Calculated properties

With r2SCAN+rVV10 shifted to the HSE06 gap, we obtain for the cesium thulium sulfide CsTmS2 (R-3m) an ordinary index no at 589 nm (E ⊥ c) of 2.28 and an index of refraction for c-polarized light (589 nm) of 2.23. Calculations on LaTi2Co2 intermetallic (I4/mmm) with DFT-r2SCAN yield a shear modulus G of 21.7 GPa, a modulus of elasticity of 61.1 GPa, a Poisson coefficient of 0.41, a ρ of 6.65 g/cc, a bulk modulus of elasticity of 109 GPa and an elastic anisotropy index Aᵁ of 1.2. Calculations on Mg3As2 (Ia-3) (at 600 K) with DFT-r2SCAN yield a median group velocity of heat-carrying phonons of 2.7 km/s and a median heat-carrier lifetime of 12 ps. Calculations on the zirconium nickel phosphide ZrNi5P2 (Immm) with DFT-r2SCAN yield a C11 of 311 GPa, a C12 of 123 GPa, a C13 of 150 GPa, a C22 of 405 GPa, a C23 of 136 GPa and a C33 of 328 GPa. With DFT-r2SCAN, we obtain for the lithium barium copper phosphide LiBa2CuP2 (P-6m2) an energy separation ΔE to the next valence band of 0.00 eV. With DFT-r2SCAN, we obtain for α-SV3 a reflectance (λ = 450 nm) of 59 %, a reflectance (λ = 550 nm) of 61 %, a reflectance (λ = 633 nm) of 63 % and a reflectance (λ = 650 nm) of 64 %. With r2SCAN+rVV10, we obtain for the potassium lanthanum selenide KLaSe4 (P4/nbm) a ΔE_hull of 5 meV atom⁻¹, a crystal binding energy relative to isolated atoms of 4.08 eV/atom and a ρ of 4.81 g/cc. Calculations on CoPb intermetallic (C2/m) with PET-OMat-S (machine-learned potential) yield a volume of 18 Å3/atom. With DFT-r2SCAN, we obtain for Pd2PtAg2 intermetallic (R-3m) a site-projected magnetic moment of Pd of 0.23 μ_B and a site-projected magnetic moment of Pt of 0.28 μ_B. Calculations on the (010) facet of La3Co2Ga3 intermetallic (C2/m) (8.7 Å film) with DFT-r2SCAN yield an average nearest-neighbour interatomic distance of 2.506 Å, a slab thickness between the outermost nuclei of 7.438 Å and a closest atom–atom distance of 2.155 Å. With r2SCAN+rVV10, we obtain for C14H34N4O4 (P-1) a dE_g/dP of 18.9 meV/GPa, a computed dE_g/d ln V of -0.26 eV, a computed change in the smallest direct energy gap per unit volumetric strain of 0.07 eV and a bulk modulus of elasticity of 13.8 GPa. With LDA (VWN), we obtain for AlInB4 (Pmmm) (1 + 1 superlattice) a computed VBM–CBM gap of 0.0 eV. Calculations on Hf3Mn2Ni (P4/mmm) with DFT-r2SCAN yield a Fermi-level density of states of 0.49 per eV per atom. With DFT-r2SCAN, we obtain for Sr3Ni4In4 (I-43m) an avg. Bader charge (Sr) of 1.30 e, an avg. Bader charge (Ni) of -0.54 e and an avg. Bader charge (In) of -0.44 e. Calculations on MgPt3In2 intermetallic (P2/m) with DFT-r2SCAN yield an avg. Bader charge (Mg) of 1.64 e, an avg. Bader charge (Pt) of -1.10 e and an avg. Bader charge (In) of 0.84 e. With r2SCAN+rVV10, we obtain for GeMgP4Sc2 (P2/m) a magnetic moment of 0.0 μ_B/atom.